rhombohedral BiGa3(BO3)4 [R32, no. 155]
functional: DFT-r2SCAN
formation energy: -2.25 eV atom⁻¹

orthorhombic Rb2NbSeBr3F2 [Fmm2, no. 42]
functional: DFT-HSE06
formation energy: -1.99 eV atom⁻¹

orthorhombic silver iodide [Pnma, no. 62]
functional: HSE06+D3
formation energy: -0.28 eV atom⁻¹
expt.: AgI (hexagonal, P63mc): formation enthalpy -14.9 kcal/mol

hexagonal Zr2MoB6 [P6/mmm, no. 191]
functional: DFT-r2SCAN
formation energy: -0.79 eV atom⁻¹

orthorhombic Zr4Ti2VBi [Amm2, no. 38]
functional: DFT-r2SCAN
formation energy: 0.00 eV atom⁻¹

monoclinic Sr2CaIn2As4 [C2/m, no. 12]
functional: DFT-PBEsol
formation energy: -0.80 eV atom⁻¹

CsLiHfSe3 [P21/m]
functional: r²SCAN+rVV10
formation energy: -1.57 eV atom⁻¹

Zr5Cd [P4/mmm]
functional: DFT-HSE06
remark: doubtful: it includes the strain energy of another functional's geometry
formation energy: -0.02 eV atom⁻¹

monoclinic FrCo5Se8 [C2/m, no. 12]
functional: DFT-r2SCAN
formation energy: -0.42 eV atom⁻¹

cubic CsVN2 [Fd-3m, no. 227]
functional: DFT-r2SCAN
formation energy: -0.96 eV atom⁻¹

tetragonal La2Ir4AuAs3 [P-4m2, no. 115]
functional: DFT-r2SCAN
formation energy: -0.73 eV atom⁻¹

Cu2MoO5 [C2/m]
functional: r²SCAN+rVV10
formation energy: -1.42 eV atom⁻¹